First-principles data

* Pb2K2S3 (space group C2/m, monoclinic): r2SCAN meta-GGA average distance from K to its 4 nearest neighbors 3.088 Å